film of cubic InTe(111) on hexagonal CdSe(0001)A / r2SCAN+rVV10 / shortest interatomic distance across the interface 2.83 Å / interface dipole Δ -0.66 eV
Fr2AgAsI6 (Fm-3m, cubic) / HSE06 hybrid DFT / computed lowest direct bandgap 1.76 eV / computed band gap with SOC 0.70 eV / computed lowest direct energy gap with spin–orbit effects 1.44 eV
C3HI2NS (P21/c, monoclinic) / r2SCAN+rVV10 / S 3p orbital occupancy per atom 3.7 / band center ε_3p − E_VBM of occupied S states -3.94 eV / I 5p orbital occupancy per atom 4.8 / band center ε_5p − E_VBM of occupied I states -2.06 eV
Fm-3m MgO(100) on R-3m RbTbS2(0001) / r2SCAN+rVV10 with HSE06 band edges (remark: 4f levels left out) / valence band lineup (film measured from the substrate) -3.94 eV / conduction band lineup (film measured from the substrate) -0.375 eV
Sc5SnSi2 (I4/mcm, tetragonal) / r2SCAN meta-GGA / electric field gradient V_zz at Sn 2.08 ×10²¹ V/m² / Sn quadrupolar asymmetry parameter η_Q 0.00 / electric field gradient V_zz at Si 2.71 ×10²¹ V/m² / Si quadrupolar asymmetry parameter η_Q 0.21
CeCu4Hg (F-43m) / r2SCAN meta-GGA / volume per atom 16 Å³/atom
Ti3Mo3C4 (P3m1, trigonal) / DFT-LDA (remark: doubtful: it includes the strain energy of another functional's geometry) / E_form -0.3 eV atom⁻¹
TlTc(SO4)2 (R-3, rhombohedral) / r2SCAN shifted to the HSE06 gap / n_⊥c (λ = 589 nm) 1.87 / refractive index n in the crystallographic c direction at λ = 589 nm 1.82
YAu2Zn (Fm-3m, cubic) / r2SCAN meta-GGA / unscreened plasma energy of the conduction electrons 6.78 eV / energy of the lowest plasmon mode 12.11 eV / plasmonic quality factor −ε_1/ε_2 at 633 nm 1.7 / solar absorptance α_s (opaque) 23 % / daylight transmittance of a 10 nm film 44 % / ⟨ε_2^inter⟩ (800–2500 nm) 34
Ni3OF5 (Pmn21, orthorhombic) / r2SCAN+U / largest magnetic moment from the spin density integrated over an atomic sphere 1.79 μB / energy of the most stable non-altermagnetic spin configuration with respect to the most stable altermagnetic one -3.7 meV per magnetic atom
BaPtSb (P213, cubic), (210) slab, slab: large / BEEF-vdW, on RPBE's structures / ΔE_ads of H* (DFT, BEEF-vdW) -0.05 eV / CO adsorption energy (BEEF-vdW) -0.73 eV / ΔΔE_ads(H − CO) from DFT with BEEF-vdW 0.69 eV
Cu2CoI4 (Fmm2, orthorhombic), +0.75% biaxial strain in the (001) plane / r2SCAN meta-GGA / magnetic moment per atom 0.0 μB/atom
Na2Cu2ZrTe4 (C2/m, monoclinic) / r2SCAN+D3(BJ)-ATM / volume per atom 25 Å³/atom
wurtzite GaN (P63mc), Ca on Ga's site next to interstitial F / HSE06 hybrid DFT (remark: Ca_Ga–F_i(0) can rearrange into a lower defect; Ca_Ga–F_i can rearrange into a lower defect; F_i can rearrange into a lower defect) / pair binding energy (positive if bound) for neutral pair from neutral constituents 1.26 eV
largely disordered Cu3Sc/Al2O3 / r2SCAN with HSE06 band edges (remark: a learned potential made the glass; doubtful) / Schottky barrier Φ_p 4.822 eV
MgSiPSb (I212121) / BEEF-vdW / lowest q = 0 optical phonon frequency ν_opt (minus sign if imaginary) 78.21 cm^-1